Computed values

r2SCAN predicts that Al3BN4 (space group Cm) has a calculated band gap of the nonpolar reference structure of 3.98 eV.
r2SCAN gives trigonal NaLiSO4 a calculated band gap of the nonpolar reference structure of 3.38 eV.
r²SCAN+rVV10 predicts that MgHg2S3 (space group Cmc21) has a calculated band gap of the nonpolar reference structure of 0.68 eV.